Computed values

Within r²SCAN with spin–orbit coupling, Ti3CoPt2 (P4/mmm) is found to have a Co orbital moment for magnetization along the c axis of 0.042 μ_B, a Pt orbital moment for magnetization along the c axis of 0.000 μ_B, a Co orbital magnetic moment (spin quantization axis along a) of 0.039 μ_B and a Pt orbital magnetic moment (spin quantization axis along a) of -0.008 μ_B.